Calculations on RbTi5O4Te2 (P4/mmm) with PBEsol yield a magnetic moment of 0.00 μB/formula unit.

Calculations on tetragonal CoNi6W (#123) with LDA (VWN) (remark: another spin order may be lower) yield a magnetic moment of 2.71 μB/formula unit.

With r2SCANh, we obtain for monoclinic O4Y2 (#12) a magnetic moment of 0.00 μB/formula unit.

Calculations on K2CoSe2 (Immm) with PBEsol (remark: the magnetic order is undecided) yield a magnetic moment of 1.0 μB/formula unit.

With r2SCAN+U, we obtain for orthorhombic CuO3Tb (#62) (remark: 4f moments left out) a magnetic moment of 0.00 μB/formula unit.

With HSEsol, we obtain for tetragonal SrCN2 (strontium cyanamide) (#140) a magnetic moment of 0.00 μB/formula unit.

With r²SCAN, we obtain for monoclinic Ba3Si16Sr5 (#6) a magnetic moment of 0.00 μB/formula unit.

Calculations on Cu2FeAlO4 (P-3m1) with r2SCAN+U yield a magnetic moment of 0.00 μB/formula unit.

Calculations on rhombohedral GaO (gallium monoxide) (#166) with rev-vdW-DF2 yield a magnetic moment of 0.00 μB/formula unit.

With r²SCAN, we obtain for orthorhombic B4Ir2Li7Rh5 (#65) a magnetic moment of 0.00 μB/formula unit.

Calculations on orthorhombic Ni2Sc7Te2 (#44) with r2SCAN+rVV10 (remark: the magnetic order is undecided) yield a magnetic moment of 0.63 μB/formula unit.

With HSE06, we obtain for chalcopyrite copper iron sulfide (remark: in its own antiferromagnetic order) a magnetic moment of 0.00 μB/formula unit.